Calculated properties

r²SCAN+rVV10 gives the (101) face of AgI (P4/nmm, No. 129) (remark: perhaps lowered by a distortion) a γ$_{surf}$ of 0.26 J m⁻².
r²SCAN+U predicts that Cr$_{5}$O$_{9}$ (C2/c, No. 15) has a largest atom-resolved magnetic moment of 2.28 Bohr magnetons, a volume magnetization μ$_{0M}$ of 1.03 T, a magnitude of the spin polarization at the Fermi level of 100 % and an energy by which FM order is favored over the best competing order of 23 meV per magnetic atom.
DFT-PBEsol predicts that ZrAg$_{2}$In (P4mm, No. 99) has a near-Fermi-level density of states (DOS, window half-width ≈ 0.2 eV) of 0.619 states/eV per atom, a mean magnitude of the group velocity on the Fermi surface of 4.449 10⁵ m/s, a shear modulus (VRH average) of 28.81 GPa, a Hill Young's modulus E$_{H}$ of 79.45 GPa, an elastic stiffness coefficient c$_{11}$ of 126.6 GPa and an elastic stiffness coefficient c$_{12}$ of 95.88 GPa.
derived from diffusion Monte Carlo on cohesion (with LDA's fixed nodes) and from the RPA on formation and cohesion (on r²SCAN's orbitals) predicts that CaSbO$_{2}$I (Cmcm, No. 63) has a cohesive energy missed by the RPA of 0.18 eV per atom.
full matrix elements in PBEsol, on HSE06's bands predicts that zinc-blende CdTe (F-43m) (carriers: both) has a μ$_{n}$ computed using full matrix elements of 1700 cm² V⁻¹ s⁻¹ and a full-matrix-element hole mobility of 97 cm² V⁻¹ s⁻¹.
DFT-HSE06 predicts that S$_{Sb}$ in monoclinic NaSbS$_{2}$ (remark: further charges may be stable) has an E(+/-) - E$_{VBM}$ of 0.24 eV and an E$_{CBM}$ - E(+/-) of 1.33 eV.
r²SCAN+rVV10 with HSE06 band edges gives Vac$_{Te}$ in ordered MgTe$_{0.5}$Se$_{0.5}$ (Cm, No. 8) (site at 0.67 0 0.53, multiplicity 2, Wyckoff letter a) (remark: further charges may be stable) a no-phonon line energy for hole trapping by the defect in charge state +1 of 1.54 eV, a d$_{FC}$ (hole capture, initial charge state +1) of 1.14 eV, an average phonon energy for hole capture in charge state +1 of 20 meV, a lower bound to the Huang-Rhys S factor for hole capture at a centre in charge state +1 of 57.0 and a classical hole capture barrier from the configuration coordinate diagram (initial charge +1) of 0.03 eV.
MACE-MPA-0+D3(BJ) (machine-learned potential) predicts that Pb$_{2}$TiSnO$_{6}$ (Pmm2, No. 25) has an average volume per atom of 13.3 Å³/atom.
DFT-r2SCAN gives Mn2Pt5Cu (I4/mmm) a total magnetic moment per atom of 1.08 μB/atom.
PBEsol+DMFT gives TiMnFePt (F-43m) (+1.5% biaxial strain in the (001) plane) a largest lasting magnetic moment of any d shell in the paramagnetic regime of 3.587 Bohr magnetons and a largest unscreened (instantaneous) d-shell local moment of 3.734 Bohr magnetons.
DFT-r2SCAN predicts that AcMnO$_{2}$S (Cmcm, No. 63) has a total magnetic moment per atom of 0.00 μB/atom.
DFT-r2SCAN predicts that Y$_{13}$Ru$_{2}$ (P$\bar{1}$, No. 2) has a largest spin magnetic moment in an atom-centered sphere of 0.12 Bohr magnetons.
DFT-r2SCAN gives Y$_{2}$Ni$_{2}$Cu$_{3}$ (C2/m, No. 12) an interband ε$_{2}$ at 3 eV of 11 and an interband ε$_{2}$ at 5 eV of 5.9.
r²SCAN+rVV10 shifted to the HSE06 gap predicts that MnRh2Te4 (Fd-3m) has a long-wavelength index of refraction of 4.11, an ε$_{∞}$ of 16.9, a refractive index n (λ = 589 nm) of 4.77, a threshold energy for direct absorption of 1 per micrometer of 1.18 eV, a theoretical blueshift of the absorption onset from the bandgap of 0.49 eV and a threshold energy for direct absorption of 10 per micrometer of 1.28 eV.
r²SCAN+U gives MnCoTl2Cl6 (P-1, #2) an average volume per atom of 24.4 Å³/atom.
r²SCAN+rVV10 gives glassy zirconium bismuth niobium tantalum oxide (Bi/(Zr+Bi+Nb+Ta) = 0.26, Nb/(Zr+Bi+Nb+Ta) = 0.06, Ta/(Zr+Bi+Nb+Ta) = 0.05) (remark: a learned potential made the glass) a mass per unit volume of 6.523 g/cm³, a Young's modulus of elasticity of 109.706 GPa, an average cation coordination of 6.194, an average bond distance of 2.166 Å and an E$_{form}$ of -3.043 eV per atom.